Computed values

- amorphous Hf₁₉.₁Ta₁₂.₂O₆₈.₇: r²SCAN+rVV10 (remark: a learned potential made the glass) mean Born charge (Hf) 5.15 e, mean Born charge (O) -2.46 e, mean Born charge (Ta) 5.75 e
- amorphous Zn52Al25Ge15In8 oxide: r²SCAN+rVV10 (remark: a learned potential made the glass) mean Born charge (Al) 2.71 e, mean Born charge (Ge) 3.34 e, mean Born charge (In) 3.17 e, mean Born charge (O) -1.92 e, mean Born charge (Zn) 2.10 e
- amorphous Si₂₃Ca₁₈.₁O₄₈.₃N₁₀.₆: r²SCAN+rVV10 (remark: a learned potential made the glass) mean Born charge (Ca) 2.37 e, mean Born charge (N) -2.16 e, mean Born charge (O) -1.87 e, mean Born charge (Si) 3.04 e
- amorphous La50Nb19Hf17Bi14 oxide: r²SCAN+rVV10 (remark: a learned potential made the glass) mean Born charge (Bi) 3.75 e, mean Born charge (Hf) 4.92 e, mean Born charge (La) 4.26 e, mean Born charge (Nb) 5.44 e, mean Born charge (O) -2.53 e
- amorphous germanium-tellurium-selenium (34 at.% Ge, 37 at.% Te and 29 at.% Se): r²SCAN+rVV10 (remark: a learned potential made the glass) mean Born charge (Ge) 2.27 e, mean Born charge (Se) -1.65 e, mean Born charge (Te) -0.75 e
- amorphous In63Ga29Sn8 oxide: r²SCAN+rVV10 (remark: a learned potential made the glass) mean Born charge (Ga) 2.98 e, mean Born charge (In) 3.26 e, mean Born charge (O) -2.11 e, mean Born charge (Sn) 3.98 e
- a-Al–La–Hf–O (29.6 at.% Al, 7.1 at.% La, 2.8 at.% Hf and 60.6 at.% O): r²SCAN+rVV10 (remark: a learned potential made the glass) mean Born charge (Al) 2.76 e, mean Born charge (Hf) 4.48 e, mean Born charge (La) 3.97 e, mean Born charge (O) -2.03 e
- amorphous Sn₂₂.₁In₉.₆Al₃.₉O₆₄.₄: r²SCAN+rVV10 (remark: a learned potential made the glass) mean Born charge (Al) 2.98 e, mean Born charge (In) 3.35 e, mean Born charge (O) -2.07 e, mean Born charge (Sn) 4.05 e
- amorphous SiN₀.₈₅₂ (2.782 g/cm3): r²SCAN+rVV10 (remark: a learned potential made the glass) mean Born charge (N) -2.85 e, mean Born charge (Si) 2.43 e
- amorphous Ti85Hf15 oxide: r²SCAN+rVV10 (remark: a learned potential made the glass) mean Born charge (Hf) 5.46 e, mean Born charge (O) -2.64 e, mean Born charge (Ti) 5.25 e
- amorphous silicon-nitrogen-oxygen (52 at.% Si, 38 at.% N and 10 at.% O, 2.454 g/cm3): r²SCAN+rVV10 (remark: a learned potential made the glass) mean Born charge (N) -2.71 e, mean Born charge (O) -2.17 e, mean Born charge (Si) 2.41 e
- amorphous SiN:H (32 at.% Si, 18 at.% N and 50 at.% H, 1.859 g/cm3): r²SCAN+rVV10 (remark: a learned potential made the glass) mean Born charge (H) -0.43 e, mean Born charge (N) -2.42 e, mean Born charge (Si) 2.03 e
- amorphous Si₂₄.₃B₁₀.₉O₆₄.₉: r²SCAN+rVV10 (remark: a learned potential made the glass) mean Born charge (B) 2.19 e, mean Born charge (O) -1.58 e, mean Born charge (Si) 3.24 e
- amorphous Al85Y15 oxide: r²SCAN+rVV10 (remark: a learned potential made the glass) mean Born charge (Al) 2.75 e, mean Born charge (O) -1.92 e, mean Born charge (Y) 3.62 e
- amorphous Si₃₀.₄B₉.₆O₃₀N₃₀: r²SCAN+rVV10 (remark: a learned potential made the glass) mean Born charge (B) 2.10 e, mean Born charge (N) -2.15 e, mean Born charge (O) -1.83 e, mean Born charge (Si) 3.28 e